Computed values

Crystal; Symmetry; Method; Calculated energy gap [eV]
rhombohedral Tl6Se2S; R-3, rhombohedral; HSE06+D3; 0.00
tetragonal intermetallic Al2PtPd; P4/mmm, tetragonal; MS1; 0.00
C24H34Cl2N4NiO4P2S4; P-1; r2SCAN+rVV10; 1.83
VPd; P2/m; HSE06; 0.00